First-principles data

Li₂W₂O₇ (P1̄, no. 2), O interstitial (Oᵢ), Δμ at the growth limit of lowest defect ΔHf | r²SCAN with HSE06 band edges | E_form at the VBM (q = +2): -0.63 eV | E_form at the VBM (q = +1): 0.57 eV | E_form at the VBM (q = 0): 2.19 eV | E_form at the VBM (q = -1): 5.43 eV | E_form at the VBM (q = -2): 8.19 eV
cubic RuSe₂, Se vacancy (V_Se), Δμ at the growth limit of lowest defect ΔHf | r²SCAN with HSE06 band edges | E_form at the VBM (q = +1): 2.07 eV | E_form at the VBM (q = 0): 2.83 eV | E_form at the VBM (q = -1): 4.66 eV
HgCdTe₂ (P3m1, no. 156), In replacing Cd (In_Cd), Δμ at the growth limit of lowest defect ΔHf | r²SCAN+rVV10 with HSE06 band edges | E_form at the VBM (q = +1): -0.43 eV | E_form at the VBM (q = 0): 0.18 eV
Ba2Si3O8 (P21/c), O vacancy, site 4e at 0.23 0.23 0.48, in the growth that favours it most | r²SCAN with HSE06 band edges (remark: further charges may be stable) | E_form at the VBM (q = +1): -1.88 eV | E_form at the VBM (q = 0): 1.20 eV
LaYZn₂As₂O₂ (P4mm, no. 99), La vacancy (V_La), Δμ at the growth limit of lowest defect ΔHf | r²SCAN with HSE06 band edges (remark: further charges may be stable) | E_form at the VBM (q = +1): 4.13 eV | E_form at the VBM (q = -3): 4.91 eV
In₃AlN₄ (Cm, no. 8), Al vacancy (V_Al), Δμ from equilibrium with the host's decomposition products | r²SCAN with HSE06 band edges (remark: further charges may be stable) | E_form at the VBM (q = +3): 2.19 eV | E_form at the VBM (q = +2): 2.89 eV | E_form at the VBM (q = +1): 3.25 eV | E_form at the VBM (q = -1): 5.94 eV | E_form at the VBM (q = -2): 8.15 eV
Sr₃Ga₂P₄ (C2/c, no. 15), Ga on the Sr site (Ga_Sr), 8f (0.12, 0.37, 0.54), growth conditions giving the lowest defect formation energy | r²SCAN with HSE06 band edges (remark: further charges may be stable) | E_form at the VBM (q = +1): 1.08 eV | E_form at the VBM (q = 0): 1.68 eV | E_form at the VBM (q = -1): 2.14 eV | E_form at the VBM (q = -2): 4.21 eV | E_form at the VBM (q = -3): 6.40 eV
ZnGaAsS (R3m), S vacancy, in the growth that favours it most | r²SCAN with HSE06 band edges (remark: further charges may be stable) | E_form at the VBM (q = -4): 9.36 eV
LaBi₃Se₆ (P2₁/m, no. 11), Bi on the La site (Bi_La), Δμ at the growth limit of lowest defect ΔHf | r²SCAN+rVV10 with HSE06 band edges (remark: further charges may be stable) | E_form at the VBM (q = 0): 0.17 eV
Bi₂TeO₆ (P2₁/c, no. 14), Bi vacancy (V_Bi), Δμ from equilibrium with the host's decomposition products | r²SCAN with HSE06 band edges | E_form at the VBM (q = +2): 0.91 eV | E_form at the VBM (q = +1): 1.52 eV | E_form at the VBM (q = 0): 2.92 eV | E_form at the VBM (q = -2): 6.30 eV | E_form at the VBM (q = -3): 8.35 eV
SrSbS₂F (P1̄, no. 2), H in an interstitial position (Hᵢ), Δμ at the growth limit of lowest defect ΔHf | r²SCAN+rVV10 with HSE06 band edges (remark: further charges may be stable) | E_form at the VBM (q = +1): -0.26 eV | E_form at the VBM (q = -1): 3.43 eV
AgMg₂AlTe₄ (I4̄2m, no. 121), Be replacing Al (Be_Al), Δμ at the growth limit of lowest defect ΔHf | r²SCAN+rVV10 with HSE06 band edges | E_form at the VBM (q = 0): 1.05 eV | E_form at the VBM (q = -1): 1.52 eV
RbLiMoO₄ (Cc, no. 9), Mg replacing Li (Mg_Li), Δμ at the growth limit of lowest defect ΔHf | r²SCAN with HSE06 band edges (remark: further charges may be stable) | E_form at the VBM (q = +1): -3.28 eV | E_form at the VBM (q = 0): 1.94 eV
rhombohedral GeTe, Mn replacing Ge (Mn_Ge), Δμ at the growth limit of lowest defect ΔHf | r²SCAN+rVV10 with HSE06 band edges | E_form at the VBM (q = -3): 3.02 eV
Ba₂SrO₃ (Immm, no. 71), Ba vacancy (V_Ba), Δμ at the growth limit of lowest defect ΔHf | r²SCAN with HSE06 band edges | E_form at the VBM (q = 0): 3.10 eV | E_form at the VBM (q = -1): 3.30 eV | E_form at the VBM (q = -2): 4.00 eV
Sr2ZnP2 (Cmc21), Li on Zn's site, in the growth that favours it most | r²SCAN+rVV10 with HSE06 band edges | E_form at the VBM (q = 0): 0.73 eV | E_form at the VBM (q = -1): 0.75 eV
GaAlP₂ (R3m, no. 160), P vacancy (V_P), 3a site, fractional coordinates 0, 0, 0.62, growth limit where the defect forms most readily | r²SCAN with HSE06 band edges (remark: further charges may be stable) | E_form at the VBM (q = -3): 8.97 eV
Ca₃Al₂P₄ (C2/c, no. 15), P interstitial (Pᵢ), Δμ at the growth limit of lowest defect ΔHf | r²SCAN with HSE06 band edges | E_form at the VBM (q = -1): 2.36 eV
Bi₂O₂Se (C2/c, no. 15), F replacing O (F_O), Δμ at the growth limit of lowest defect ΔHf | r²SCAN+rVV10 with HSE06 band edges | E_form at the VBM (q = +1): -1.00 eV | E_form at the VBM (q = 0): 0.61 eV
TiSnO₃ (P2₁/m, no. 11), vanadium replacing Ti, Δμ at the growth limit of lowest defect ΔHf | r²SCAN+rVV10 with HSE06 band edges (remark: further charges may be stable) | E_form at the VBM (q = -1): 2.13 eV | E_form at the VBM (q = -2): 4.77 eV | E_form at the VBM (q = -3): 7.37 eV
La₃SbS₆ (Cmc2₁, no. 36), S vacancy (V_S), 8b position, fractional coordinates 0.16, 0.24, 0.78, optimal growth conditions for forming the defect | r²SCAN+rVV10 with HSE06 band edges (remark: further charges may be stable) | E_form at the VBM (q = 0): 1.73 eV
BaSbO(BO3) (Pnma), Sn on Sb's site, in the growth that favours it most | r²SCAN with HSE06 band edges (remark: further charges may be stable) | E_form at the VBM (q = 0): 1.80 eV | E_form at the VBM (q = -1): 3.40 eV
K4ZnAs2 (R-3m), Zn on K's site, site 6c at 0 0 0.38, in the growth that favours it most | r²SCAN+rVV10 with HSE06 band edges (remark: further charges may be stable) | E_form at the VBM (q = -1): 3.10 eV
ZrS₂ (P6₃mc, no. 186), N replacing S (N_S), 2a site, fractional coordinates 0, 0, 0.12, growth limit where the defect forms most readily | r²SCAN+rVV10 with HSE06 band edges (remark: further charges may be stable) | E_form at the VBM (q = +1): 2.08 eV | E_form at the VBM (q = -1): 2.16 eV